Calculated properties

When cobalt monosilicide (110) (P2<sub>1</sub>3) grown on beryllium selenide (110) (F-43m) is calculated with r²SCAN+rVV10, the shortest distance across is 2.17 Å and the interface dipole is 0.198 eV.
We ran r²SCAN+rVV10 on beryllium(0001) (P6<sub>3</sub>/mmc) grown on indium monoselenide (0001) (P-6m2) and found that its shortest distance across is 3.25 Å and its interface dipole is 0.17 eV.